Q: What does PBE give for Ti3ZrO8 in #111?
A: The volume of the conventional unit cell is 125.5 Å³ and the number of formula units Z is 1.